Simulation summary

Compound	Symmetry	Case	Method	Remark	Conduction-band effective mass [mₑ]
KMnCl$_3$	#221	at 2 GPa	PBEsol	doubtful	2.42
Ba$_2$FeNbO$_6$	#194	-	r²SCAN+U	-	1.80
Fr$_2$HgPo$_2$	#12	-	r²SCAN+rVV10	-	0.25
Tl$_2$BeSnTe$_4$	#121	-	r²SCAN+rVV10	-	0.33
RbNbOCl4	C2	-	r²SCAN+rVV10	-	2.70
CrTa$_2$O$_5$N	#31	-	r²SCAN+U	-	1.20
CuC$_2$N$_3$	#63	uniaxial [001] strain of +2%, laterally clamped	HSE06+D3	-	0.44
BeMg$_3$SeTe$_3$	#156	-	PBEsol	-	0.20
CuAl2Cr3S8	R3m	-	r2SCAN	-	1.00
KBaHgSb	F-43m	-	PBEsol	-	0.18
monoclinic Ga$_2$Se$_3$	-	-	r2SCAN	-	0.20
CuC$_4$NH$_3$I	#2	-	r²SCAN+D3(BJ)	-	2.17